Simulation summary

Crystal	Theory	Result
niobium arsenide (001) grown on boron phosphide (110)	r²SCAN+rVV10	shortest nearest-neighbor distance across the interface 2.13 Å
barium molybdate (001) grown on strontium bismuth tantalate (100)	r²SCAN+rVV10	shortest nearest-neighbor distance across the interface 2.38 Å; interface dipole -1.18 eV
A15 tungsten(110) grown on indium phosphide (110)	r²SCAN+rVV10	shortest nearest-neighbor distance across the interface 2.35 Å; interface dipole -0.730 eV
tantalum iridium telluride (001) grown on potassium fluoride (100)	r²SCAN+rVV10	shortest nearest-neighbor distance across the interface 3.21 Å; interface dipole 0.30 eV
boron phosphide (100) grown on magnesium oxide (100)	r²SCAN+rVV10	shortest nearest-neighbor distance across the interface 1.40 Å
P63/mmc AuSn(10-11) on I41/amd TbAsO4(100)	r²SCAN+rVV10	shortest nearest-neighbor distance across the interface 2.29 Å
NbIr(100) grown on zinc silicon arsenide (110)	r²SCAN+rVV10	shortest nearest-neighbor distance across the interface 2.40 Å; interface dipole -0.16 eV
disilicon dinitride oxide (100) grown on zinc hexafluorostannate (01-12)	r²SCAN+rVV10	shortest nearest-neighbor distance across the interface 1.68 Å
tungsten disilicide (101) grown on boron phosphate (100)	r²SCAN+rVV10	shortest nearest-neighbor distance across the interface 2.57 Å; interface dipole 0.550 eV
chromium(111) grown on Sb2Te2Se(0001)	r²SCAN+rVV10	shortest nearest-neighbor distance across the interface 2.70 Å; interface dipole -0.559 eV
hafnium(0001) grown on zinc hexafluorostannate (01-12)	r²SCAN+rVV10	shortest nearest-neighbor distance across the interface 2.14 Å; interface dipole -1.31 eV
lithium(100) grown on aluminum phosphide (100)	r²SCAN+rVV10	shortest nearest-neighbor distance across the interface 2.36 Å; interface dipole -1.09 eV
aluminum(100) grown on Sm2O2Te(101), fit 3	r²SCAN+rVV10	shortest nearest-neighbor distance across the interface 1.79 Å; interface dipole 1.96 eV
magnesium germanium phosphide (001) grown on tetragonal barium titanate (100)	r²SCAN+rVV10	shortest nearest-neighbor distance across the interface 1.69 Å
dysprosium dihydride (110) grown on Ca3Ti2O7(100)	r²SCAN+rVV10	shortest nearest-neighbor distance across the interface 2.25 Å; interface dipole 0.29 eV
Ti2AlC(0001) grown on boron arsenate (100)	r²SCAN+rVV10	shortest nearest-neighbor distance across the interface 1.92 Å; interface dipole -1.48 eV